crystal, symmetry, theory, result
SnCdAg₂Te₄, I-42m, HSE06, calculated smallest direct gap 0.606 eV; hole effective mass (harmonic mean over directions) 0.171 mₑ
NaAg2YCl6, R-3, TM, calculated smallest direct gap 3.370 eV